Computed values

| compound | space group | case | theory | remark | result |
|---|---|---|---|---|---|
| Ge₂SiO₆ | C2/c | holes | HSE06+SOC | The holes are so heavy that they may hop rather than move in bands, which the calculation assumes | thermopower S with 1e+18 carriers/cm³ at room temperature 766 μV/K; thermopower S with 1e+19 carriers/cm³ at room temperature 568 μV/K; thermopower S with 1e+20 carriers/cm³ at room temperature 371 μV/K; thermopower S with 1e+21 carriers/cm³ at room temperature 178 μV/K |
| B2 ZrZn | - | electrons as charge carriers | HSE06+SOC | - | thermopower S with 1e+18 carriers/cm³ at room temperature 35 μV/K; thermopower S with 1e+19 carriers/cm³ at room temperature 35 μV/K; thermopower S with 1e+20 carriers/cm³ at room temperature 30 μV/K; thermopower S with 1e+21 carriers/cm³ at room temperature -44 μV/K |
| Pr₂Ti₂O₅S₂ | I4/mmm | electrons as charge carriers | HSE06 | - | thermopower S with 1e+18 carriers/cm³ at room temperature -560 μV/K; thermopower S with 1e+19 carriers/cm³ at room temperature -362 μV/K; thermopower S with 1e+20 carriers/cm³ at room temperature -171 μV/K; thermopower S with 1e+21 carriers/cm³ at room temperature -30 μV/K |
| NaCuTiS₃ | Pnma | electrons as charge carriers | HSE06+SOC | - | thermopower S with 1e+18 carriers/cm³ at room temperature -628 μV/K; thermopower S with 1e+19 carriers/cm³ at room temperature -429 μV/K; thermopower S with 1e+20 carriers/cm³ at room temperature -231 μV/K; thermopower S with 1e+21 carriers/cm³ at room temperature -46 μV/K |
| KYS₂ | R3̄m | electrons as charge carriers | HSE06+SOC | - | thermopower S with 1e+18 carriers/cm³ at room temperature -536 μV/K; thermopower S with 1e+19 carriers/cm³ at room temperature -339 μV/K; thermopower S with 1e+20 carriers/cm³ at room temperature -156 μV/K; thermopower S with 1e+21 carriers/cm³ at room temperature -43 μV/K |
| ZrMo2O8 | Pmn21 | electrons | HSE06+SOC | - | thermopower S with 1e+18 carriers/cm³ at room temperature -483 μV/K; thermopower S with 1e+19 carriers/cm³ at room temperature -288 μV/K; thermopower S with 1e+20 carriers/cm³ at room temperature -116 μV/K; thermopower S with 1e+21 carriers/cm³ at room temperature -27 μV/K |
| NH₄Be₂(BO₃)F₂ | R3 | holes | HSE06+SOC | - | thermopower S with 1e+18 carriers/cm³ at room temperature 721 μV/K; thermopower S with 1e+19 carriers/cm³ at room temperature 523 μV/K; thermopower S with 1e+20 carriers/cm³ at room temperature 325 μV/K; thermopower S with 1e+21 carriers/cm³ at room temperature 134 μV/K |
| Bi₂Mg₄O₉ | P3̄c1 | electrons as charge carriers | HSE06+SOC | - | thermopower S with 1e+18 carriers/cm³ at room temperature -360 μV/K; thermopower S with 1e+19 carriers/cm³ at room temperature -175 μV/K; thermopower S with 1e+20 carriers/cm³ at room temperature -54 μV/K |
| GeNb3S6 | P63/mcm | holes | HSE06+SOC | - | thermopower S with 1e+18 carriers/cm³ at room temperature 10 μV/K; thermopower S with 1e+19 carriers/cm³ at room temperature 10 μV/K; thermopower S with 1e+20 carriers/cm³ at room temperature 10 μV/K; thermopower S with 1e+21 carriers/cm³ at room temperature 8 μV/K |
| BaCa₄Te₅ | C2/m | holes | r²SCAN+SOC | - | thermopower S with 1e+18 carriers/cm³ at room temperature 455 μV/K; thermopower S with 1e+19 carriers/cm³ at room temperature 262 μV/K; thermopower S with 1e+20 carriers/cm³ at room temperature 99 μV/K; thermopower S with 1e+21 carriers/cm³ at room temperature 23 μV/K |
| CaZnGe | P63/mmc | electrons | HSE06+SOC | - | thermopower S with 1e+18 carriers/cm³ at room temperature -33 μV/K; thermopower S with 1e+19 carriers/cm³ at room temperature -39 μV/K; thermopower S with 1e+20 carriers/cm³ at room temperature -74 μV/K; thermopower S with 1e+21 carriers/cm³ at room temperature -73 μV/K |
| orthorhombic KCdF₃ | Pnma | holes | r²SCAN+SOC | - | thermopower S with 1e+18 carriers/cm³ at room temperature 717 μV/K; thermopower S with 1e+19 carriers/cm³ at room temperature 518 μV/K; thermopower S with 1e+20 carriers/cm³ at room temperature 320 μV/K; thermopower S with 1e+21 carriers/cm³ at room temperature 126 μV/K |
| PdP2O6 | C2/c | electrons | HSE06+SOC | - | thermopower S with 1e+18 carriers/cm³ at room temperature -688 μV/K; thermopower S with 1e+19 carriers/cm³ at room temperature -490 μV/K; thermopower S with 1e+20 carriers/cm³ at room temperature -294 μV/K; thermopower S with 1e+21 carriers/cm³ at room temperature -119 μV/K |
| Lu₂ZnO₄ | C2/m | holes | r²SCAN+SOC | - | thermopower S with 1e+18 carriers/cm³ at room temperature 661 μV/K; thermopower S with 1e+19 carriers/cm³ at room temperature 464 μV/K; thermopower S with 1e+20 carriers/cm³ at room temperature 279 μV/K; thermopower S with 1e+21 carriers/cm³ at room temperature 150 μV/K |
| cubic PbTiO₃ | Pm3̄m | holes | r²SCAN+SOC | - | thermopower S with 1e+18 carriers/cm³ at room temperature 503 μV/K; thermopower S with 1e+19 carriers/cm³ at room temperature 307 μV/K; thermopower S with 1e+20 carriers/cm³ at room temperature 131 μV/K; thermopower S with 1e+21 carriers/cm³ at room temperature 36 μV/K |
| MgGaAlSe4 | I-4 | electrons | r²SCAN+SOC | - | thermopower S with 1e+18 carriers/cm³ at room temperature -322 μV/K; thermopower S with 1e+19 carriers/cm³ at room temperature -149 μV/K; thermopower S with 1e+20 carriers/cm³ at room temperature -91 μV/K; thermopower S with 1e+21 carriers/cm³ at room temperature -46 μV/K |
| LaTaON₂ | Fmmm | electrons as charge carriers | r²SCAN+SOC | The undoped crystal's own electrons and holes change the coefficient by 10 μV/K or more up to 10¹⁸ per cm³ at 900 K, and the second set's often at heavier doping and lower temperature too. Those values hang on the gap, and on giving electrons and holes the same relaxation time. r2SCAN usually makes a gap too narrow. HSE06 gives these bands a gap of 1.60 eV | thermopower S with 1e+18 carriers/cm³ at room temperature -529 μV/K; thermopower S with 1e+19 carriers/cm³ at room temperature -336 μV/K; thermopower S with 1e+20 carriers/cm³ at room temperature -163 μV/K; thermopower S with 1e+21 carriers/cm³ at room temperature -39 μV/K |
| fergusonite LaNbO4 | C2/c | electrons | HSE06+SOC | - | thermopower S with 1e+18 carriers/cm³ at room temperature -579 μV/K; thermopower S with 1e+19 carriers/cm³ at room temperature -384 μV/K; thermopower S with 1e+20 carriers/cm³ at room temperature -212 μV/K; thermopower S with 1e+21 carriers/cm³ at room temperature -96 μV/K |
| Y₆NiBr₁₀ | P1̄ | electrons as charge carriers | HSE06+SOC | - | thermopower S with 1e+18 carriers/cm³ at room temperature -534 μV/K; thermopower S with 1e+19 carriers/cm³ at room temperature -340 μV/K; thermopower S with 1e+20 carriers/cm³ at room temperature -173 μV/K; thermopower S with 1e+21 carriers/cm³ at room temperature -52 μV/K |
| Rb₂PtH₄ | P4₂/mnm | holes | HSE06+SOC | The holes are so heavy that they may hop rather than move in bands, which the calculation assumes | thermopower S with 1e+18 carriers/cm³ at room temperature 834 μV/K; thermopower S with 1e+19 carriers/cm³ at room temperature 635 μV/K; thermopower S with 1e+20 carriers/cm³ at room temperature 437 μV/K; thermopower S with 1e+21 carriers/cm³ at room temperature 235 μV/K |
| ZnMoN₂ | P6₃mc | electrons as charge carriers | r²SCAN+SOC | The undoped crystal's own electrons and holes change the coefficient by 10 μV/K or more up to 10¹⁹ per cm³ at 300 K, up to 10²⁰ at 600 K and up to 10²⁰ at 900 K, and the second set's often at heavier doping and lower temperature too. Those values hang on the gap, and on giving electrons and holes the same relaxation time. r2SCAN usually makes a gap too narrow. HSE06 gives these bands a gap of 0.53 eV | thermopower S with 1e+18 carriers/cm³ at room temperature -115 μV/K; thermopower S with 1e+19 carriers/cm³ at room temperature -227 μV/K; thermopower S with 1e+20 carriers/cm³ at room temperature -163 μV/K; thermopower S with 1e+21 carriers/cm³ at room temperature -52 μV/K |
| Li4UO5 | I4/m | holes | r²SCAN+SOC | - | thermopower S with 1e+18 carriers/cm³ at room temperature 611 μV/K; thermopower S with 1e+19 carriers/cm³ at room temperature 414 μV/K; thermopower S with 1e+20 carriers/cm³ at room temperature 228 μV/K; thermopower S with 1e+21 carriers/cm³ at room temperature 115 μV/K |
| K₂CuVS₄ | Fddd | holes | r²SCAN+SOC | The undoped crystal's own electrons and holes change the coefficient by 10 μV/K or more up to 10¹⁸ per cm³ at 900 K, and the second set's often at heavier doping and lower temperature too. Those values hang on the gap, and on giving electrons and holes the same relaxation time. r2SCAN usually makes a gap too narrow. HSE06 gives these bands a gap of 2.29 eV | thermopower S with 1e+18 carriers/cm³ at room temperature 670 μV/K; thermopower S with 1e+19 carriers/cm³ at room temperature 472 μV/K; thermopower S with 1e+20 carriers/cm³ at room temperature 277 μV/K; thermopower S with 1e+21 carriers/cm³ at room temperature 105 μV/K |
| Y₃AlC₃ | Pmma | holes | HSE06+SOC | - | thermopower S with 1e+18 carriers/cm³ at room temperature 0 μV/K; thermopower S with 1e+19 carriers/cm³ at room temperature 0 μV/K; thermopower S with 1e+20 carriers/cm³ at room temperature 0 μV/K; thermopower S with 1e+21 carriers/cm³ at room temperature -2 μV/K |
| SrTiF₆ | Fm3̄m | holes | HSE06+SOC | The holes are so heavy that they may hop rather than move in bands, which the calculation assumes | thermopower S with 1e+18 carriers/cm³ at room temperature 850 μV/K; thermopower S with 1e+19 carriers/cm³ at room temperature 651 μV/K; thermopower S with 1e+20 carriers/cm³ at room temperature 453 μV/K; thermopower S with 1e+21 carriers/cm³ at room temperature 255 μV/K |
| C₆H₆KNaO₇ | P1̄ | electrons as charge carriers | r²SCAN+SOC | The electrons are so heavy that they may hop rather than move in bands, which the calculation assumes | thermopower S with 1e+18 carriers/cm³ at room temperature -707 μV/K; thermopower S with 1e+19 carriers/cm³ at room temperature -509 μV/K; thermopower S with 1e+20 carriers/cm³ at room temperature -310 μV/K; thermopower S with 1e+21 carriers/cm³ at room temperature -110 μV/K |
| Y₂Hf₂O₇ pyrochlore | - | electrons as charge carriers | HSE06+SOC | - | thermopower S with 1e+18 carriers/cm³ at room temperature -436 μV/K; thermopower S with 1e+19 carriers/cm³ at room temperature -243 μV/K; thermopower S with 1e+20 carriers/cm³ at room temperature -86 μV/K; thermopower S with 1e+21 carriers/cm³ at room temperature -21 μV/K |
| Al₂SiO | I4̄2d | holes | r²SCAN+SOC | The undoped crystal's own electrons and holes change the coefficient by 10 μV/K or more up to 10²⁰ per cm³ at 300 K, up to 10²¹ at 600 K and up to 10²¹ at 900 K, and the second set's often at heavier doping and lower temperature too. Those values hang on the overlap, and on giving electrons and holes the same relaxation time. r2SCAN can close a real gap. HSE06 gives these bands no gap | thermopower S with 1e+18 carriers/cm³ at room temperature 18 μV/K; thermopower S with 1e+19 carriers/cm³ at room temperature 19 μV/K; thermopower S with 1e+20 carriers/cm³ at room temperature 22 μV/K; thermopower S with 1e+21 carriers/cm³ at room temperature 25 μV/K |
| Au2O3 | Fdd2 | electrons | r²SCAN+SOC | The undoped crystal's own electrons and holes change the coefficient by 10 μV/K or more up to 10¹⁸ per cm³ at 900 K, and the second set's often at heavier doping and lower temperature too. Those values hang on the gap, and on giving electrons and holes the same relaxation time. r2SCAN usually makes a gap too narrow. HSE06 gives these bands a gap of 2.47 eV | thermopower S with 1e+18 carriers/cm³ at room temperature -567 μV/K; thermopower S with 1e+19 carriers/cm³ at room temperature -370 μV/K; thermopower S with 1e+20 carriers/cm³ at room temperature -191 μV/K; thermopower S with 1e+21 carriers/cm³ at room temperature -69 μV/K |
| B6As | R-3m | electrons | HSE06+SOC | - | thermopower S with 1e+18 carriers/cm³ at room temperature -477 μV/K; thermopower S with 1e+19 carriers/cm³ at room temperature -282 μV/K; thermopower S with 1e+20 carriers/cm³ at room temperature -112 μV/K; thermopower S with 1e+21 carriers/cm³ at room temperature -32 μV/K |
| KBN₂H₆ | P2₁ | holes | r²SCAN+SOC | The holes are so heavy that they may hop rather than move in bands, which the calculation assumes | thermopower S with 1e+18 carriers/cm³ at room temperature 772 μV/K; thermopower S with 1e+19 carriers/cm³ at room temperature 574 μV/K; thermopower S with 1e+20 carriers/cm³ at room temperature 376 μV/K; thermopower S with 1e+21 carriers/cm³ at room temperature 185 μV/K |
| Ba₅Si₈O₂₁ | C2/c | electrons as charge carriers | r²SCAN+SOC | - | thermopower S with 1e+18 carriers/cm³ at room temperature -397 μV/K; thermopower S with 1e+19 carriers/cm³ at room temperature -207 μV/K; thermopower S with 1e+20 carriers/cm³ at room temperature -63 μV/K |